{"compound": "Na2NdDyS4", "space_group": "P2/m", "method": "r2SCAN", "unit cell volume (Z = 1) [Å³]": 188.2, "volume per atom [Å³]": 23.53}
{"compound": "Cs2Ba2PuO6", "space_group": "C2/m", "method": "r2SCAN", "unit cell volume (Z = 2) [Å³]": 513.9, "volume per atom [Å³]": 23.36}